Computed values

PET-OMAD-S (machine-learned potential) run on KSbSeTe in R3m finished: formation energy per atom = -0.6 eV atom⁻¹
PET-OMat-S (machine-learned potential) run on Zr₂MoAu in Fm-3m, no. 225, (001)-plane biaxial strain: +3%, cell clamped out of plane finished: minimum optical phonon frequency ω_min at the Γ point (imaginary modes negative) = 106.1 cm^-1